Computed values

Crystal  Symmetry  Method  Unit cell volume [Å³]  Number of formula units Z
lanthanum aluminum germanide LaAl2Ge2  #164  DFT (r2SCAN)  112.4  1